Computed values

[DFT-PBEsol] FrICl2 [R-3m]: unit cell volume (hexagonal axes, Z = 3) = 425.4 Å³
[rev-vdW-DF2] Au3Hf [Pmmn]: conventional cell volume = 143.8 Å³, number of atoms in the cell = 8, volume per atom = 17.97 Å³
[DFT-PBEsol] Li3P (trilithium phosphide) [P6/mmm]: unit-cell volume = 77.68 Å³, number of atoms in the cell = 4
[PET-MAD-S 1.6 (machine-learned potential)] Ga2InBaNaP4 [P-42m]: conventional cell volume (Z = 1) = 240.3 Å³, volume per atom = 26.70 Å³
[DFT-r2SCAN] NiScP [P-6m2]: cell volume (3 atoms) = 44.40 Å³, volume per atom = 14.80 Å³
[DFT-PBEsol] AgYBaTe3 [Cmcm]: conventional cell volume = 743.3 Å³, number of formula units Z = 4
[DFT-r2SCAN] Pb2CaTeO6 [P21/c]: cell volume V (20 atoms) = 290.8 Å³
[DFT-r2SCAN] SrTe2O7 [P2/c]: volume of the unit cell (Z = 2) = 274.6 Å³
[rev-vdW-DF2] SrSiS2F2 [Pmn21]: unit cell volume = 242.9 Å³, number of atoms in the cell = 12
[PET-OMat-S+D3(BJ) (machine-learned potential)] zincblende boron monophosphide [F-43m]: unit-cell volume (8 atoms) = 91.24 Å³
[DFT-r2SCAN] Sc4CS3 [Cmmm]: unit cell volume = 264.4 Å³, number of atoms in the cell = 16
[DFT-r2SCAN] SnGaCa2N3 [P21/m]: unit cell volume = 216.0 Å³, number of formula units Z = 2, volume per atom = 15.43 Å³